Simulation summary

- CsNb5W4Si18N36 (P-6): DFT-r2SCAN total magnetic moment 0.91 μB per formula unit
- tetragonal ZnCuRbTe₂ (I4̄m2): DFT-r2SCAN magnetic moment 0.00 μB per formula unit
- tetragonal MnSrBa₂S₄O₂ (I4/mmm): OFR2 (remark: another spin order may be lower) magnetic moment per formula unit 1.15 μB
- Rb4PtGe4 (I-4): DFT-PBE magnetic moment 0.00 μB/formula unit
- orthorhombic CuTm₂BaO₅ (Pnma): DFT (LDA) (remark: in its own antiferromagnetic order; 4f moments left out) net moment 0.00 μB/formula unit
- hexagonal Co₂LiNaO₄ (P6₃/mmc): r2SCAN+rVV10 net moment per formula unit 0.00 μB
- tetragonal CrBa₂SbSO₅ (I4mm): AM05 (remark: another spin order may be lower) magnetic moment 3.0 μB per formula unit
- tetragonal HfBeTe (P4/nmm): r2SCAN+rVV10 magnetic moment per formula unit 0.00 μB
- D1a Ni₄Mo: DFT-r2SCAN total spin moment 0.00 μB per formula unit
- orthorhombic IrYbSb (Pnma): DFT-r2SCAN (remark: the magnetic order is undecided) total spin moment 0.28 μB/formula unit
- FeInF6 (Imma): r2SCAN+U total magnetic moment 0.00 μB per formula unit
- NO2 (Im-3): r2SCAN+D4 net magnetic moment 0.00 μB/formula unit
- Na3GdBr6 (P21/c): r2SCAN+rVV10 net magnetic moment 7.0 μB per formula unit
- La3Ir8Ni (P63/mmc): DFT-PBE magnetic moment 0.00 μB/formula unit
- rhombohedral InPd₄Mn₂P (R3̄m): DFT-PBEsol (remark: another spin order may be lower) total spin moment 8.20 μB/formula unit
- rhombohedral SnMnAgTlI₆ (R3): DFT (LDA) (remark: another spin order may be lower) total magnetic moment 5.0 μB per formula unit